Formula & Symmetry & System & Functional & Result \\
\hline
Ba4SrFe5O15 & P4/mmm, No. 123 & - & HSE06 & calculated electronic band gap 0.00 eV \\
SrCu2O4 & I41/a, No. 88 & neutral vacancy on the O sublattice, O-rich regime & r²SCAN & unrelaxed defect formation energy 2.61 eV; Δμ_tot 2 Bohr magnetons \\